{"compound": "CaZn3O4", "space_group": "P-43m", "method": "SevenNet-l3i5 (machine-learned potential)", "volume of the conventional unit cell [Å³]": 108.8, "number of atoms in the cell": 8}
{"compound": "Ge2SbAlSe5", "space_group": "P3m1, trigonal", "method": "rev-vdW-DF2", "volume of the conventional unit cell [Å³]": 210.3, "number of formula units Z": 1}